Calculations on monoclinic ordered Sr0.5Ca0.5O2 (space group No. 5) with HSE06, on the structure from r2SCAN, of the electrons alone, at long wavelengths yield an optical birefringence from the HSE06 hybrid functional of 0.145 and a HSE06 refractive index of 1.714. With r2SCAN+rVV10, we obtain for monoclinic KLaSiSe4 (space group No. 4) an E_hull of 0.0 meV atom⁻¹, a cohesive energy of the solid of 4.47 eV/atom and a theoretical density of 4.31 g/cm^3. Calculations on monoclinic ordered YAgTe1.5Se0.5 (space group No. 8) with r2SCAN+rVV10 yield a u_rms(Te) along a at 298 K of 0.116 angstrom, a root mean square displacement (RMSD) of Te along the crystallographic b axis at 298 K of 0.105 angstrom, a square root of the c-axis mean-square displacement (MSD) of Te at 298 K of 0.110 angstrom, a u_rms(Se) along a at 298 K of 0.094 angstrom, a root mean square displacement (RMSD) of Se along the crystallographic b axis at 298 K of 0.130 angstrom and a square root of the c-axis mean-square displacement (MSD) of Se at 298 K of 0.108 angstrom. With r²SCAN, we obtain for tetragonal CoNi4Rh4 (space group No. 139) a logarithmic derivative of the magnetic moment with respect to volume of 1.55 and an inverse volume compressibility of 224 GPa. Calculations on cubic Tl6MgBr8 (space group No. 225) with r2SCAN+rVV10 yield a Tl 6s electron count per atom (filled states) of 2.0, a centre of gravity of the occupied Tl 6s states with respect to the top of the valence band of -3.70 eV, a Tl 6p electron count per atom (filled states) of 0.8, a Br 4p electron count per atom (filled states) of 5.5 and a centre of gravity of the occupied Br 4p states with respect to the top of the valence band of -1.93 eV. Calculations on orthorhombic Ti6HfTa2In3 (space group No. 65) with PBEsol yield an atomic volume of 18.1 Å^3/atom. With r2SCAN+rVV10, we obtain for Pnma Ni2Si(001) on Fm-3m BaSe(100) a shortest distance across the interface of 2.36 angstrom and a dipole potential step across the interface of 1.69 eV. With r²SCAN, we obtain for cubic Rb2SiF6 (space group No. 225) a max. phonon frequency of 791 cm-1, a frequency of the uppermost LO branch as q → 0 of 791 cm-1, an average phonon wavenumber of 306 cm-1, a Debye temperature ΘD based on the mean phonon frequency ⟨ω⟩ of 587 K, a max. phononic bandgap width of 143 cm-1 and a ZPE of 56.9 meV atom⁻¹. Calculations on Ca2InIrO6 (space group P21/c) with r²SCAN yield an E_hull of 36 meV atom⁻¹, a cohesive energy of the solid of 5.17 eV/atom, a theoretical density of 6.56 g/cm^3 and a spin-orbit-corrected formation energy per atom of -2.112 eV/atom. Calculations on rock-salt MnTe (space group Fm-3m) with HSE06 yield a calculated energy gap of 0.94 eV. As measured, MnTe (NiAs type, P63/mmc) has a band gap of 1.27 eV. With PBEsol, we obtain for monoclinic Rb2TeBr2Cl2I2 (space group No. 12) (-1.5% uniaxial strain along [010]) a calculated direct gap Eg,dir of 2.073 eV. With HSE06, we obtain for SrNiCo2F8 (space group P2/m) a calculated direct band gap of 5.16 eV. Calculations on Li2RhGe2 (space group R-3m) with r²SCAN yield a minimum Li–Ge interatomic distance of 2.57 angstrom, a minimum Li–Li interatomic distance of 2.57 angstrom and a minimum Rh–Ge interatomic distance of 2.57 angstrom. With r2SCAN+rVV10, we obtain for tetragonal Sc4MgIn3 (space group No. 139) (no spin) an atomic volume of 22.1 Å^3/atom. With PBEsol, we obtain for CaIn2As (space group P4/mmm) an enthalpy of formation of -0.46 eV/atom. With r2SCAN and HSE06, we obtain for BaCu2F6 (space group P21/m) an ε_inf of 2.28, an ionic permittivity of 5.04, an optical index n of 1.51, a birefringence Δn of 0.059, a reflectance in the transparent region below the gap of 0.041 and an electronic dipole polarizability of 9.44 Å³ per formula unit.